DFT results

TaCoIrCu (F-43m) by r2SCAN meta-GGA → ε2 at 3 eV excluding the intraband (Drude) term 21, ε2 at 5 eV excluding the intraband (Drude) term 10
Ge1 Pt1 Se4 (C2/m, no. 12), p-type carriers by HSE06 + spin-orbit coupling → thermoelectric power (TEP) at 900 K with doping of 1e+18 per cubic centimetre 479 uV/K, thermoelectric power (TEP) at 900 K with doping of 1e+19 per cubic centimetre 394 uV/K, thermoelectric power (TEP) at 900 K with doping of 1e+20 per cubic centimetre 209 uV/K, thermoelectric power (TEP) at 900 K with doping of 1e+21 per cubic centimetre 83 uV/K
Cl2 Co1 O6 Se2 Sr2 (P2_1/c, no. 14) by r2SCAN+U → volume per atom 16 Å^3/atom
AcPdIrO6 (P-31c) by r2SCAN meta-GGA → nearest-neighbour bond length d(Ir–O) 1.96 Å, nearest-neighbour bond length d(Pd–O) 2.00 Å, nearest-neighbour bond length d(Ac–O) 2.52 Å